r²SCAN gives AlF [I4mm] a cell volume (12 atoms) of 191.2 Å³.

PBE+D3(BJ) gives AlSb a unit cell volume (Z = 4) of 232.4 Å³.

r²SCAN gives Al12GaMg16 [I-43m, No. 217] a unit cell volume (58 atoms) of 1143 Å³.

GFN1-xTB (tight binding) predicts that B3N4Sb [Imm2, No. 44] has a cell volume V (Z = 2) of 214.1 Å³.

PET-OMat-S (machine-learned potential) gives CuIn3Sn [Cm, No. 8] a volume of the unit cell (10 atoms) of 239.4 Å³.

r²SCAN+U gives MnO3Sc [R3, No. 146] a unit cell volume (hexagonal axes) of 326.4 Å³, a number of formula units Z of 6 and a volume per atom of 10.88 Å³.

PBE+U gives Hg3O14V5 [P31m, No. 157] a cell volume (22 atoms) of 342.8 Å³.

GGA-PBEsol gives CoSiZr [Pnma, No. 62] a volume of the unit cell of 172.4 Å³, a number of atoms in the cell of 12 and a volume per atom of 14.37 Å³.

PBE0 gives CsSbAsF7 [P1] a unit-cell volume (10 atoms) of 203.3 Å³.

LAK predicts that ordered Hf0.5Zr0.5As0.5P0.5 [R3m, No. 160] has a cell volume (hexagonal axes) of 234.9 Å³ and a number of atoms in the cell of 12.

r²SCAN gives As2LaPd2Sr [P-3m1, No. 164] a volume of the conventional unit cell of 138.4 Å³ and a number of formula units Z of 1.

rev-vdW-DF2 gives α-BrHfN a unit cell volume of 127.4 Å³, a number of formula units Z of 2 and a volume per atom of 21.23 Å³.

r²SCAN predicts that IrTa [P2_1/m, No. 11] has a unit cell volume of 64.24 Å³ and a number of formula units Z of 2.

r²SCAN gives ClHSc2 [P3m1, No. 156] a unit cell volume of 64.72 Å³ and a number of atoms in the cell of 4.

DFT-LDA gives wurtzite AlAs [P6_3mc, No. 186] a volume of the conventional unit cell (4 atoms) of 89.28 Å³ and a volume per atom of 22.32 Å³.

optPBE-vdW gives ordered CsBeBr0.5Cl2.5 [Cm, No. 8] a unit-cell volume of 588.7 Å³ and a number of atoms in the cell of 20.

MACE-MPA-0 (machine-learned potential) predicts that CoCu2 [Fm-3m] has a cell volume (Z = 4) of 175.4 Å³ and a volume per atom of 14.62 Å³.

HSEsol gives C3Nb3Ta [Cmcm, No. 63] a cell volume (Z = 4) of 339.8 Å³.

DFT-LDA gives BaAu [R-3m] a unit-cell volume (hexagonal axes) of 452.3 Å³ and a number of atoms in the cell of 12.

SevenNet-l3i5 (machine-learned potential) predicts that TaZn2 [Fd-3m, No. 227] has a unit-cell volume (24 atoms) of 360.2 Å³.

r²SCAN predicts that palmierite-type Ba3O8V2 has a unit cell volume (hexagonal axes) of 619.7 Å³, a number of atoms in the cell of 39 and a volume per atom of 15.89 Å³.

HSE predicts that pyrochlore-type In2O7Si2 has a unit cell volume (88 atoms) of 835.0 Å³ and a volume per atom of 9.489 Å³.

r²SCAN+U+rVV10 predicts that Ni2(SeO3)(SeO4) [Cm] has a conventional cell volume of 340.8 Å³ and a number of atoms in the cell of 22.

MACE-MPA-0 (machine-learned potential) predicts that Te [Pmma, No. 51] (remark: doubtful) has a conventional cell volume (4 atoms) of 130.5 Å³.